Computed values

rev-vdW-DF2 run on monoclinic W2Hf2SeSTe6 in Pm, monoclinic finished: unit cell volume = 313.2 Å³, number of atoms in the cell = 12
PET-OMat-S (machine-learned potential) run on orthorhombic PdSn in Pnma, orthorhombic finished: cell volume (Z = 4) = 159.3 Å³
GGA-PBEsol run on LiTiNO in Pmmn finished: volume of the conventional unit cell (Z = 2) = 71.76 Å³
r2SCANh run on tetragonal Ba7YbCu16O16 in I-42m, tetragonal finished: volume of the unit cell (80 atoms) = 1280 Å³, volume per atom = 16.00 Å³